r²SCAN gives ilmenite-type lithium metaarsenate a modulus of elasticity in shear of 53 GPa and a Young's modulus of 137 GPa.
PBE predicts that Rh3Pd2In6 (P4/mmm) has a modulus of elasticity in shear of 32.2 GPa and a Young's modulus of 89 GPa.
r²SCAN predicts that GdCuAl (P-62m, no. 189) has a modulus of elasticity in shear of 48.5 GPa and a Young's modulus of 122 GPa.
r²SCAN predicts that EuTaCN (R3m, no. 160) has a modulus of elasticity in shear of 139 GPa and a Young's modulus of 337 GPa.
r²SCAN+rVV10 gives MgO (magnesium oxide) (Fm-3m, no. 225) a modulus of elasticity in shear of 138 GPa and a Young's modulus of 326 GPa. When it is measured, the shear modulus is 128 GPa (recommended reference value G0, fully dense) and the Young's modulus is 294.7 GPa (ceramic, 298 K, sample density 3.506 g/cm3).
r²SCAN gives Li3Yb3Sb2As (P-62m) a modulus of elasticity in shear of 34.8 GPa and a Young's modulus of 83 GPa.
r²SCAN predicts that Mn3Ru (I4/mmm, no. 139) has a modulus of elasticity in shear of 72 GPa and a Young's modulus of 183 GPa.
r²SCAN gives TiP-type hafnium phosphide (P6_3/mmc, no. 194) a modulus of elasticity in shear of 90.4 GPa and a Young's modulus of 227 GPa.
r²SCAN gives VRe5B3 (Fmm2) a modulus of elasticity in shear of 179 GPa and a Young's modulus of 465 GPa.
r²SCAN predicts that LaMg2Hg (Fm-3m, no. 225) has a modulus of elasticity in shear of 24 GPa and a Young's modulus of 61 GPa.
r²SCAN predicts that CaAu7Si2 (Cmmm, no. 65) has a modulus of elasticity in shear of 22 GPa and a Young's modulus of 63 GPa.
r²SCAN+rVV10 predicts that Tl4InTe3 (I4/mcm) has a modulus of elasticity in shear of 15 GPa and a Young's modulus of 40 GPa.
r²SCAN gives PbSn3Te4 (Pm-3m, no. 221) a modulus of elasticity in shear of 29 GPa and a Young's modulus of 72 GPa.
r²SCAN+rVV10 predicts that CsNaO (R-3m, no. 166) has a modulus of elasticity in shear of 10.3 GPa and a Young's modulus of 26.4 GPa.
r²SCAN gives GdBiF6 (P2_1/m, no. 11) a modulus of elasticity in shear of 42 GPa and a Young's modulus of 112 GPa.
r²SCAN predicts that Mo5Sb4 (I4/m, no. 87) has a modulus of elasticity in shear of 60 GPa and a Young's modulus of 154 GPa.
r²SCAN predicts that FeBe2 (Fd-3m, no. 227) has a modulus of elasticity in shear of 153.2 GPa and a Young's modulus of 345 GPa.
PBE predicts that Li3Rh5Ir4 (Imm2, no. 44) has a modulus of elasticity in shear of 100 GPa and a Young's modulus of 260 GPa.
r²SCAN predicts that Li4ScCoSn2 (R3m, no. 160) has a modulus of elasticity in shear of 38 GPa and a Young's modulus of 89 GPa.
r²SCAN predicts that CrBO3 (R-3c) has a modulus of elasticity in shear of 125 GPa and a Young's modulus of 314 GPa.
r²SCAN predicts that Na2Cu2ZnTe3 (P6_3mc, no. 186) has a modulus of elasticity in shear of 19 GPa and a Young's modulus of 49 GPa.
r²SCAN+U predicts that FeO(OH) (iron oxyhydroxide) (Pca2_1, no. 29) has a modulus of elasticity in shear of 95 GPa and a Young's modulus of 240 GPa.
r²SCAN+rVV10 predicts that Al3O4F (P-1) has a modulus of elasticity in shear of 76 GPa and a Young's modulus of 192 GPa.
r²SCAN gives CuNiPd2Te2 (P-4m2, no. 115) a modulus of elasticity in shear of 17 GPa and a Young's modulus of 49 GPa.
r²SCAN gives TiHg (P4/mmm) a modulus of elasticity in shear of 54 GPa and a Young's modulus of 139 GPa.
r²SCAN gives Y2CuGeBi (P6_3/mmc, no. 194) a modulus of elasticity in shear of 48 GPa and a Young's modulus of 120 GPa.
r²SCAN predicts that ordered Ga0.5Al0.5BO3 (C2/c, no. 15) has a modulus of elasticity in shear of 165.1 GPa and a Young's modulus of 407 GPa.
PBE predicts that HoIr2 (Fd-3m, no. 227) has a modulus of elasticity in shear of 90 GPa and a Young's modulus of 235 GPa.
r²SCAN+rVV10 predicts that NaI (sodium iodide) (Fm-3m, no. 225) has a modulus of elasticity in shear of 11 GPa and a Young's modulus of 28 GPa. Measurements on it find a shear modulus of 8.59 GPa (NaCl structure, polycrystal, 298 K, Voigt-Reuss-Hill average of single-crystal constants, from single-crystal elastic constants) and a Young's modulus of 22 GPa.
r²SCAN+rVV10 gives AgAuIn2Se4 (Pc, no. 7) a modulus of elasticity in shear of 11 GPa and a Young's modulus of 29 GPa.
r²SCAN gives Lu2In (P6_3/mmc, no. 194) a modulus of elasticity in shear of 36 GPa and a Young's modulus of 91 GPa.
r²SCAN gives AmIn (P4/mmm) a modulus of elasticity in shear of 14.1 GPa and a Young's modulus of 38 GPa.